DFT results

Compound & Symmetry & Functional & Result \\
\hline
tetragonal rubidium lead iodide & I4/mcm & HSE06 & unit cell volume (20 atoms) 967.0 Å³; volume per atom 48.35 Å³ \\
hexagonal B3N2P & P-6m2 & rev-vdW-DF2 & volume of the unit cell 136.7 Å³; number of formula units Z 2; volume per atom 11.39 Å³ \\